Calculated properties

[GGA-PBE] trigonal ScAlBN₃ in P-3m1: unit cell volume = 125.3 Å³, number of formula units Z = 2, volume per atom = 10.44 Å³
[GGA-PBEsol] hexagonal yttrium indium gallium oxide YIn₂GaO₆ in P-6m2: volume of the conventional unit cell = 130.7 Å³, number of formula units Z = 1, volume per atom = 13.07 Å³
[r2SCAN+rVV10] Sn3SSe2Te3 in P3m1: conventional cell volume = 259.6 Å³, number of formula units Z = 1
[r²SCAN] monoclinic Sc₆SiC in P2/m: volume of the conventional unit cell = 177.5 Å³, number of atoms in the cell = 8